Within r2SCAN, Fe4MgMo (space group No. 216) is found to have a colour parameter L* of 81, a CIELAB a* of -5, a b* coordinate in CIELAB colour space of -2 and a C*_ab of 5.
Within HSE06, Br2IK3 (space group No. 164) is found to have a calculated VBM–CBM gap of 4.85 eV.
Within PBEsol, CoNNi2Zn (space group No. 123) is found to have a ρ_a(300 K) of 60 micro-ohm cm and a ρ_c(300 K) of 33 micro-ohm cm.
Within r2SCAN, BaCuGe2SiSr (space group No. 69) is found to have an EFG tensor eigenvalue V_zz for Ba of 3.71 ×10²¹ V/m², an asymmetry parameter η of the Ba EFG tensor of 0.68, a Ba quadrupolar coupling magnitude of 21.2 MHz, a highest Ba NQR frequency of 11.4 MHz, an EFG tensor eigenvalue V_zz for Sr of -1.63 ×10²¹ V/m² and an asymmetry parameter η of the Sr EFG tensor of 0.02.